According to r2SCAN+rVV10, non-crystalline Ge₂₅Sb₂₁Se₅₄ (remark: a learned potential made the glass) has a density of 4.948 g/cm³, a Young's modulus of 22.639 GPa, a mean coordination of 2.777, a mean bond length of 2.542 Å and a formation energy of -0.148 eV/atom. According to r2SCAN, PdCd in #123 has a resistivity times mean free path, ρλ (in the basal plane) of 14.58 10⁻¹⁶ Ω m² and a resistivity times mean free path, ρλ (along c) of 8.422 10⁻¹⁶ Ω m². At the HSE06 level, Ni on W's site in Na3Ag3W2O6F6 in R-3 shows a transition level above valence band (+1/0) of 0.44 eV, a transition level below conduction band (+1/0) of 3.58 eV, a transition level above valence band (0/-1) of 1.24 eV, a transition level below conduction band (0/-1) of 2.78 eV, a transition level above valence band (-1/-2) of 2.04 eV and a transition level below conduction band (-1/-2) of 1.98 eV. According to r2SCAN, Sr₅Ge₇ in #189 has a reflectance (450 nm) of 48 %, a reflectance (550 nm) of 41 %, a reflectance (633 nm) of 36 % and a reflectance (650 nm) of 36 %. According to r2SCAN, Reuss's bound at 300 K, SrPrCoO₄ in #107 has a Reuss bulk modulus at 300 K by r2SCAN of 157.8 GPa. At the r2SCAN+rVV10 level, PbBi2S4 in Pnma shows an electron density of states mass of 0.43 m_e, an effective density of conduction states at 300 K of 7.1e+18 per cm³, a distance to the next conduction band of 0.00 eV, a hole mass of 0.68 m_e, a hole density of states mass of 1.7 m_e and an effective density of valence states at 300 K of 5.6e+19 per cm³. According to r2SCAN+U, Rb2FeIF6 in I4/mmm has an electron density of states mass of 7.0 m_e, an effective density of conduction states at 300 K of 4.7e+20 per cm³, a distance to the next conduction band of its spin of 0.27 eV, a hole mass of 7.1 m_e, a hole density of states mass of 11 m_e and an effective density of valence states at 300 K of 9.8e+20 per cm³. At the r2SCAN+rVV10 level, ZrSe3 in P21/m shows a magnetic moment of 0.00 μB per atom. According to HSE06 with spin–orbit coupling, electrons in AcOBr in P4/nmm has a highest power factor over relaxation time (with a coefficient of at least 100 microvolt per K, 600 K) of 8.6 ×10¹⁰ W/(m K² s) and a highest power factor over relaxation time (with a coefficient of at least 100 microvolt per K, 900 K) of 18 ×10¹⁰ W/(m K² s). According to r2SCAN, HfZr₂ in #189 has an absorption of a small sphere in water (400 to 700 nm) of 11 μm²/μm³ and an absorption of a small sphere in water (700 to 1350 nm) of 3.9 μm²/μm³. According to r2SCAN+rVV10, Ba₄SiP₄ in #218 has a mean on site force constant (Ba) of 62 N/m, a mean on site force constant (Si) of 193 N/m and a mean on site force constant (P) of 94 N/m. According to r2SCAN+U+rVV10, TiOBr in Pmmn (at 600 K) has a lattice thermal conductivity within one 100 nm grain (a) of 3.9 W/(m K), a lattice thermal conductivity within one 100 nm grain (b) of 6.0 W/(m K) and a lattice thermal conductivity within one 100 nm grain (c) of 0.41 W/(m K). According to r2SCAN, Ra₂PbO₄ in #139 has a rms displacement along one axis at 0 K (Ra) of 0.034 Å, a rms displacement along one axis at 0 K (Pb) of 0.027 Å and a rms displacement along one axis at 0 K (O) of 0.069 Å. At the r2SCAN level, SrMg₃₀ZnO₃₂ in #123 shows a field gradient Vzz (Sr) of 1.79 ×10²¹ V/m², a field gradient's asymmetry (Sr) of 0.00, a quadrupole coupling size (Sr) of 13.2 MHz, a highest NQR line (Sr) of 2.20 MHz, a field gradient Vzz (Zn) of -9.68 ×10²¹ V/m² and a field gradient's asymmetry (Zn) of 0.00. According to r2SCAN with the coupling to phonons, Li₂ScTiB₆ in #187 has a Sommerfeld coefficient γ in r2SCAN of 8.65 mJ/(mol K²). According to r2SCAN, NbV₂Ga₂ in #12 has a quadrupole coupling size (V) of 1.46 MHz, a highest NQR line (V) of 0.300 MHz, a field gradient Vzz (Ga) of -7.94 ×10²¹ V/m², a field gradient's asymmetry (Ga) of 0.60, a quadrupole coupling size (Ga) of 32.8 MHz and a highest NQR line (Ga) of 17.4 MHz. According to r2SCAN+rVV10 with HSE06 band edges, Sb-site As (AsSb) in Ca₅Ga₂Sb₆ in #55 (4h site at (0.16, 0.09, 0.5), under the most favorable growth conditions for the defect) has a formation energy with Fermi level at valence band top (charge 0) of 0.03 eV. At the HSE06 level, CrB₂O₄ in #15 shows a calculated least direct gap of 3.36 eV. At the r2SCAN+rVV10 level, CuCdBeAlTe₄ in #82 shows a bulk modulus of 55 GPa. According to HSE06, Rb₂Pu₃O₈(TeO₃)₂ in #2 has a calculated least direct gap of 2.86 eV. According to r2SCAN, Na2Cr2TiSe6 in C2/m has a magnetic moment of 0.55 μB per atom. According to r2SCAN, YbPdH₃ in #221 has a formation energy of -0.57 eV per atom. At the r2SCAN+rVV10 with HSE06 band edges level, the AlN(101̄0)–Al₃Sc(111) interface shows an electron barrier of 2.65 eV. According to rVV10+U, Pb₂ZnO₂BrCl in #8 has a volume of 21.5 Å³ per atom.